First-principles data

When Ba<sub>3</sub>Ga<sub>4</sub>Pd<sub>4</sub> (I-43m) is calculated with r2SCAN, the elastic constant C<sub>11</sub> is 97.1 GPa, the elastic constant C<sub>12</sub> is 51.8 GPa and the elastic constant C<sub>44</sub> is 23.5 GPa.

When Ti<sub>2</sub>ZnZr<sub>2</sub> (C2/c) is calculated with r2SCAN, the magnitude of e²qQ/h at the Ti site is 11.5 MHz, the highest pure quadrupole resonance frequency of titanium is 2.45 MHz, the zz component of the Zn electric-field-gradient tensor in its principal axis system is -1.84 ×10²¹ V/m², the EFG asymmetry parameter η at the Zn site is 0.11, the magnitude of e²qQ/h at the Zn site is 5.43 MHz and the highest pure quadrupole resonance frequency of zinc is 1.62 MHz.